* MgCr₂SnSe₆ (space group R3): r²SCAN shifted to the HSE06 gap static refractive index n(0) 3.40, high-frequency dielectric constant 11.5, index of refraction at 589 nm 3.63, birefringence in the long-wavelength limit 0.063, birefringence value (Δn) at λ = 589 nm 0.163, absorption threshold for vertical transitions at α = 1 μm⁻¹ 1.31 eV
* MgAgInGa (space group R3m): r²SCAN V_zz at the Mg nucleus -0.43 ×10²¹ V/m², Mg-site field-gradient asymmetry parameter 0.01, abs(C_Q) for Mg 2.07 MHz, highest pure quadrupole resonance frequency of magnesium 0.622 MHz, V_zz at the Ag nucleus 2.90 ×10²¹ V/m², Ag-site field-gradient asymmetry parameter 0.01
* BaBiAtO6 (space group P312): r²SCAN + SOC valence-band spin splitting 5 meV, spin-splitting energy ΔE (CB) 0.00 meV
* ZrRh₃(100)/LiAlGe(100): r²SCAN+rVV10 with HSE06 band edges (remark: this method failed a lab check: a barrier's change between two metals on one substrate) n-type barrier height 0.250 eV, p-type barrier height 0.0753 eV
* Sr₃MgRu₂O₉ (space group P-3m1): r²SCAN ruthenium 4d occupation number per atom 5.6, normalized first moment of the occupied Ru 4d projected density of states about the VBM -4.47 eV, oxygen 2p occupation number per atom 5.1, normalized first moment of the occupied O 2p projected density of states about the VBM -2.96 eV
* Sc₃P₂S (space group P-3m1): r²SCAN N(E_F) 0.25 per eV per atom
* Pm-3m YPt3(100) on I4/mmm Bi2O2Se(101): r²SCAN+rVV10 minimum distance across the interface d_min 2.49 Å
* Li₈PdO₆ (space group R-3): r²SCAN ⟨V_Bader⟩(Li) 2.8 Å3, ⟨V_Bader⟩(Pd) 11.2 Å3, ⟨V_Bader⟩(O) 15.1 Å3
* MoMn₇As₆ (space group Cm): r²SCAN+rVV10 atomic volume 16.5 Å3/atom
* La₂MgPt₃Ga₄ (space group P-4m2): r²SCAN abs(C_Q) for Mg 0.678 MHz, highest pure quadrupole resonance frequency of magnesium 0.203 MHz
* SrLa2Sn2 (space group P4/mbm), (100) surface, 4.5 Å film: r²SCAN surface formation energy 0.91 J/m2
* Pd₃ZnSb (space group P2₁/m): r²SCAN V_zz at the Zn nucleus 3.89 ×10²¹ V/m², Zn-site field-gradient asymmetry parameter 0.09, abs(C_Q) for Zn 11.5 MHz, highest pure quadrupole resonance frequency of zinc 3.44 MHz, V_zz at the Sb nucleus 10.3 ×10²¹ V/m², Sb-site field-gradient asymmetry parameter 0.67